Formula & Space group & System & Functional & Remark & net magnetic moment μ [μB/atom] \\
\hline
Ca1 Ge3 Se4 & R3 & - & B3LYP & - & 0.00 \\
FeIr3 & Pm-3m & -1.6% uniaxial strain along [001] & DFT (LDA) & - & 0.00 \\
Ba3Sr4Ca & Immm & - & DFT-r2SCAN & - & 0.04 \\
Mn2Ti3O8 (manganese titanium oxide) & C2/m & - & r2SCAN+U & - & 0.00 \\
Ba5Tl3 & P63/mcm & - & DFT-r2SCAN & - & 0.00 \\
Ca2CdAs2 (calcium cadmium arsenide) & Cmc21 & - & HSE06+D3 & - & 0.00 \\
C3 Cr4 Ge3 Hf2 & C2/c & - & DFT-r2SCAN & - & 0.00 \\
intermetallic Pt4Pd5Zn4 & - & (110)-cut slab, film thickness ~14 Å, plane indexed on the ordered lattice, Ni replacing the outermost Pt atoms & DFT-HSE06 & - & 0.09 \\
intermetallic Ba3SrGa2 & Pmc21 & - & DFT-r2SCAN & - & 0.00 \\
Hf11N12 (hafnium nitride) & P-1 & - & DFT-r2SCAN & - & 0.00 \\
ZnV2O4 (zinc vanadium oxide) & Cm & - & r2SCAN+U & - & 0.00 \\
ZnInGaO4 (IGZO) & P21/m & - & DFT-HSE06 & - & 0.00 \\
LiFeRhSi3 (lithium iron rhodium silicide) & P-3m1 & - & DFT-r2SCAN & - & 0.00 \\
Sc2PdIn & P4/mmm & - & DFT-r2SCAN & - & 0.00 \\
C1 O4 Zr1 & P-1 & - & r2SCAN+rVV10 & - & 0.00 \\
intermetallic Nd3Ni2Sn7 & Cmmm & - & DFT-r2SCAN & 4f moments left out & 0.00 \\